Rb$_{2}$Pb(CO$_{3}$)$_{2}$ [R-3m]; r²SCAN shifted to the HSE06 gap with spin–orbit coupling; refractive index at long wavelengths 1.74; electronic permittivity 3.01; refractive index at 589 nm 1.77; birefringence at long wavelengths 0.157; birefringence at 589 nm 0.175; Abbe number 30
Ba$_{2}$Ag$_{5}$BiS$_{6}$ [C2/m]; r²SCAN shifted to the HSE06 gap; refractive index at long wavelengths 2.71; electronic permittivity 7.32; refractive index at 589 nm 3.02; birefringence at long wavelengths 0.178; birefringence at 589 nm 0.316; onset of direct absorption at 1 per μm 2.44 eV